Computed values

| Formula | Symmetry | System | Theory | Maximum p-type thermoelectric figure of merit at 600 K (κ$_L$ scaled from 300 K) |
|---|---|---|---|---|
| tetragonal AlAuCuGaTe$_4$ | I$\bar{4}$ | temperature: 600, bands: hse06, carriers: holes, doping: 19 | derived from AMSET without the carriers' screening of phonons (r²SCAN's bands fitted to HSE06's, with spin-orbit coupling), and from the phonons' Boltzmann equation (r²SCAN) | 1.16 |